Calculated properties

TPSS gives Mg4HfZrTi2O12 (R3) (remark: doubtful: it includes the strain energy of another functional's geometry) a formation energy from the elements of -3.10 eV per atom.
r2SCAN+SOC gives a neutral germanium-on-scandium antisite defect in ScGe₃ (Cmcm, orthorhombic) (supercell of 32 atoms) a density of states within about 0.4 eV of the Fermi energy of 0.344 states/eV per atom.
r²SCAN predicts that wurtzite-derived Zn₂PN₃ (biaxial ε_∥ = +1%, (010) plane) has a distance from N to its farthest first-shell neighbor of 1.735 Å and a (010) out-of-plane strain of -0.725 %.
r²SCAN gives zinc sulfide (ZnS) (P6₃mc, hexagonal) a most intense Raman peak of 274 1/cm, a % of total integrated Raman intensity in the dominant peak of 40, an absolute Raman scattering efficiency of the strongest line of 15 ×10⁻⁹ per cm per sr, a total Raman scattering efficiency of 36 ×10⁻⁹ per cm per sr and a Tr(ε_∞)/3 of 5.43. In the lab, ZnS (phase not stated) shows an electronic permittivity of 5.
r2SCAN with HSE06 band edges gives a molybdenum-on-nitrogen antisite defect in layered hexagonal MoMgN₂ (growth conditions most conducive to defect formation) an E_form at the VBM (q = +2) of 10.80 eV, an E_form at the VBM (q = 0) of 10.89 eV, an E_form at the VBM (q = -1) of 11.49 eV, an E_form at the VBM (q = -2) of 12.65 eV and an E_form at the VBM (q = -3) of 14.38 eV.
r²SCAN predicts that AlIrTi (P6̄2m, hexagonal) has a principal component of the electric field gradient at the titanium site of 1.91 ×10²¹ V/m², a quadrupole asymmetry parameter for titanium of 0.93, an absolute value of the nuclear quadrupole coupling constant of titanium of 11.4 MHz, a position of the highest-frequency peak in the titanium NQR spectrum of 2.21 MHz, a principal component of the electric field gradient at the aluminum site of 2.30 ×10²¹ V/m² and a quadrupole asymmetry parameter for aluminum of 0.36.
r2SCAN+U gives VAlGa₂O₆(110) surface (C2/c, monoclinic) (top layer O, then V) a perpendicular relaxation of the outermost oxygen atoms away from the slab's central plane of -0.03 Å.
r2SCAN+rVV10 with HSE06 band edges predicts that a boron-site vacancy in boron thiophosphate (BPS₄) (I222, orthorhombic) (growth conditions most conducive to defect formation) has an E_form at the VBM (q = +1) of 1.47 eV, an E_form at the VBM (q = 0) of 2.12 eV, an E_form at the VBM (q = -1) of 2.86 eV, an E_form at the VBM (q = -2) of 5.76 eV and an E_form at the VBM (q = -3) of 8.96 eV.
r²SCAN gives BiMg₂O₆P (Pnma, orthorhombic) a principal component of the electric field gradient at the bismuth site of -43.0 ×10²¹ V/m², a quadrupole asymmetry parameter for bismuth of 0.18, an absolute value of the nuclear quadrupole coupling constant of bismuth of 439 MHz, a position of the highest-frequency peak in the bismuth NQR spectrum of 73.0 MHz, a principal component of the electric field gradient at the phosphorus site of -0.94 ×10²¹ V/m² and a quadrupole asymmetry parameter for phosphorus of 0.06.
PET-OMat-S (machine-learned potential) predicts that Be₂MgHg₂Se₃Te₂ (Cm, monoclinic) has an atomic volume of 26.3 Å3/atom.
r2SCAN+rVV10 gives SnCdAg₂Te₃S(010) surface (Cm, monoclinic) (top layer CdSnTeS, then Ag, from the bulk band edges) a surface ionisation energy of 5.23 eV.
r2SCAN shifted to the HSE06 gap predicts that Cu₄Y₄K₂S₉ (C2/m, monoclinic) has a computed absorption onset relative to the band gap of 1.09 eV, an optical absorption edge at 10 μm⁻¹ (direct transitions only) of 3.41 eV, a direct-transition absorption coefficient α(589 nm) of 0.10 per μm and an ideal solar cell efficiency for a 0.5 μm thick absorber with direct absorption only of 8.5 %.
r²SCAN predicts that Ir2PtNi (Cmcm) has a computed band gap of 0.00 eV.
r2SCAN with HSE06's shift gives amorphous hafnium silicon tantalum oxide (Si/(Hf+Si+Ta) = 0.27, Ta/(Hf+Si+Ta) = 0.1) (remark: a learned potential made the glass) a computed Tauc bandgap E_g of 5.35 eV and an optical constant n at 633 nm of 1.919.
LDA predicts that Al₄Ni₂PtCo (P4mm, tetragonal) has a density of states within about 0.2 eV of the Fermi energy of 0.498 states/eV per atom, a maximum spin magnetic moment on a single atom of 0.000 μB and an electron spin polarization in an energy window around E_F of 5.86 %.
r²SCAN gives Sn₃In₄Ba₂Ge (P4̄m2, tetragonal) an interband imaginary permittivity ε″ at 0.5 eV of 33, an interband imaginary permittivity ε″ at 0.75 eV of 26, an interband imaginary permittivity ε″ at 1 eV of 16, an interband imaginary permittivity ε″ at 1.25 eV of 16, an interband imaginary permittivity ε″ at 1.5 eV of 19 and an interband imaginary permittivity ε″ at 2 eV of 25.
r²SCAN predicts that MoP on SiGe(110) has a γ_int of 1.34 J/m^2.
HSE06 predicts that Rb2Pm2HfTe6 (C2/m) (remark: 4f levels left out) has a computed E_g^dir of 2.14 eV, a computed E_gap with SO coupling of 1.20 eV and a computed spin-orbit-corrected direct band-gap energy of 1.77 eV.
r²SCAN gives Ga₆RhY (P4/mmm, tetragonal) a principal component of the electric field gradient at the yttrium site of 5.36 ×10²¹ V/m², a quadrupole asymmetry parameter for yttrium of 0.00, a principal component of the electric field gradient at the rhodium site of 1.27 ×10²¹ V/m² and a quadrupole asymmetry parameter for rhodium of 0.00.
HSE06 predicts that MgAs₂ (P2₁/c, monoclinic) has a computed band gap of 1.08 eV.
r2SCAN, with independent particles gives UNi2Sn2 (I4/mmm) a thin-film extinction coefficient (k) at λ = 365 nm of 1.95 and a thin-film refractive index (n) at λ = 365 nm of 2.87.
r2SCAN+rVV10 gives BiW (Pnma, orthorhombic) a magnetization M of 0.00 μB/atom.
r²SCAN predicts that Nb₅Ba₂O₉ (P4/mmm, tetragonal) has an incompressibility of 194 GPa.
GLLB-SC gives Ga2S3 (Cm) (+1.6% uniaxial strain along [001]) an electron effective mass m* of 0.38 m₀.
r2SCAN with HSE06 band edges predicts that interstitial H in SrGa2As2 (P2/m) has a (-/+) level relative to the valence band maximum of 0.20 eV and a (-/+) level's depth below the conduction band minimum of 0.62 eV.
r²SCAN predicts that Zn₂Au₄MgCa (R3̄m, rhombohedral) has a spectral extent of optical hyperbolicity of 0.00 eV and an average interband dielectric loss factor ε″ over the 800–2500 nm band of 40.
r²SCAN predicts that W₃TiTl₂O₁₂ (C2, monoclinic) has a formation energy from the elements of -2.31 eV per atom.
r²SCAN predicts that Zn₂Rh₅Y₂Sb (P4/mbm, tetragonal) has an unscreened Drude plasma energy of 3.41 eV, a smallest eigenvalue of the unscreened plasma frequency tensor of 2.48 eV, a first (lowest) plasmon energy of 12.85 eV, a −ε_1/ε_2 at 633 nm of 0.14, a solar absorptivity of the opaque material of 43 % and a VLT (10 nm film) of 27 %.
r²SCAN gives IrBi₆O₁₂ (R3̄, rhombohedral) a volumetric mass density of 9.44 g cm⁻³, a decomposition energy ΔE_d (compound minus competing phases) of 17 meV/atom and an E_coh per atom of 4.07 eV per atom.
r2SCAN+rVV10 predicts that Sr₃AsI₃ (P2₁/m, monoclinic) has an E_hull of 13 meV/atom, an E_coh per atom of 3.71 eV per atom, a volumetric mass density of 4.32 g cm⁻³ and a ΔH_f (incl. SOC) of -1.808 eV per atom.
r2SCAN+rVV10 gives CaI₂(0001) (P3̄m1)/RbLaO₂(0001) (R3̄m) an interfacial work of separation of 0.163 J/m^2, a shortest film–substrate distance of 3.76 Å and a dipole potential step across the interface of 1.21 eV.
LDA gives PtCa₂As₂(001) surface (C2/m, monoclinic) (film 9.6 angstroms in thickness) a work function φ of 4.42 eV.